* SrCu(PO4)F [P2_12_12_1]: r²SCAN+U (remark: the magnetic order is undecided) magnetic moment 0.1 Bohr magnetons per atom
* CsLuCdTe3(010) surface [Cmcm], top layer a half-occupied layer of Cs, then 2 Te, from the bulk band edges: r²SCAN+rVV10 surface ionisation energy 2.7 eV
* Ba2AgF8 [Immm]: r²SCAN (remark: without LO-TO splitting) highest phonon wavenumber at q = 0 (without LO–TO splitting) 580 1/cm
* BiRhS [P213], at 300 K: r²SCAN 50% quantile of the κL-weighted phonon frequency distribution for a 100 nm grain size 58 1/cm, 90% quantile of the κL-weighted phonon frequency distribution for a 100 nm grain size 93 1/cm
* Ba2Al4Ge3Si [P-4m2]: r²SCAN ε″ (interband, 3 eV) 20, ε″ (interband, 5 eV) 6.2
* PrCdAsO [P4/nmm]: r²SCAN O-site Vzz -0.112 ×10²¹ V/m², electric field gradient asymmetry η at the oxygen nucleus 0.00, O NQCC (absolute value) 0.069 MHz, maximum oxygen nuclear quadrupole resonance (NQR) frequency 0.021 MHz
* antiperovskite K3OI, interstitial iodine (I_i): r²SCAN+rVV10 with HSE06 band edges emission linewidth at 300 K for electron capture by the 0 charge state 0.41 eV
* VO(SeO3) [P2_1/c]: r²SCAN+U vibrational Helmholtz free energy at 50 K 73 meV atom⁻¹, vibrational Helmholtz free energy at 100 K 72 meV atom⁻¹, vibrational Helmholtz free energy at 200 K 63 meV atom⁻¹, vibrational Helmholtz free energy at 298 K 47 meV atom⁻¹, vibrational Helmholtz free energy at 600 K -37 meV atom⁻¹, vibrational Helmholtz free energy at 1000 K -202 meV atom⁻¹
* SmCo2B2(101) surface [I4/mmm], film thickness 6.6 Å: PET-OMat-S (machine-learned potential) surface energy γ 2.2 J m-2
* L11 PtAg: r²SCAN nearest-neighbour Ag–Ag distance 2.79 Å, nearest-neighbour Pt–Pt distance 2.79 Å
* BiTiTaO6 [P-31c]: r²SCAN Pugh ratio (K/G) 2.15, longitudinal sound velocity vL 5.75 km/s, S-wave velocity VS 3.08 km/s, vm 3.44 km/s, TD 436 K, minimum lattice thermal conductivity κ_min 1.2 W/m-K
* FePd6Au2 [C2/m]: r²SCAN elastic modulus c11 252 GPa, elastic modulus c12 160 GPa, elastic modulus c13 123 GPa, elastic modulus c22 212 GPa, elastic modulus c23 157 GPa, elastic modulus c33 256 GPa